Al1 Au2 Cu1 (space group I$\bar{4}$m2) | EAM (force field) | unit cell volume (8 atoms) 125.5 Å³ | volume per atom 15.69 Å³
Pt1 Rh5 Ta1 Ti1 (space group Pmm2) | HSE | unit cell volume 113.3 Å³ | number of formula units Z 1
Th2Pb2IBr11 (space group P1) | GGA-PBEsol | unit cell volume 588.0 Å³ | number of formula units Z 1
niobium monosulfide (space group Cm) | r²SCAN+rVV10 | cell volume (Z = 4) 132.7 Å³
Cr1 Hf2 Mn3 (space group R$\bar{3}$m) | r²SCAN | volume of the unit cell (hexagonal axes) 279.4 Å³ | number of atoms in the cell 18
BaNiSiGe (space group Pm) | HSE | volume of the unit cell 167.1 Å³ | number of atoms in the cell 8
trigonal BaSi2 (space group P-3m1) | GGA-PBEsol | cell volume (Z = 1) 73.78 Å³
C1 Si10 Sn1 (space group C222) | PET-OMAD-S (machine-learned potential) | cell volume 451.6 Å³ | number of atoms in the cell 24
ZrNb2Si2C5 (space group P3m1) | r²SCAN | unit cell volume 130.8 Å³ | number of formula units Z 1
As2 Pd2 Y1 (space group I4/mmm) | GGA-PBE | volume of the unit cell (Z = 2) 188.8 Å³
Ba4 P4 Sn1 (space group P$\bar{4}$3n) | r²SCAN+rVV10 | conventional cell volume (72 atoms) 2359 Å³
As1 Ru2 Sb1 Ta2 (space group Pm) | r²SCAN | volume of the conventional unit cell 442.6 Å³ | number of atoms in the cell 24
Ba1 Ge1 In1 Si2 (space group Imm2) | HSE | unit cell volume (10 atoms) 244.5 Å³
Al1 C2 N1 Si2 (space group R3m) | r²SCAN | cell volume V (hexagonal axes, 18 atoms) 186.5 Å³ | volume per atom 10.36 Å³
Ba2 O6 Sr1 W1 (space group F$\bar{4}$3m) | r²SCAN | conventional cell volume 684.0 Å³ | number of atoms in the cell 40
As1 Ca1 Cu4 Sb1 (space group Cmmm) | PET-OMat-S (machine-learned potential) | unit cell volume 480.1 Å³ | number of formula units Z 4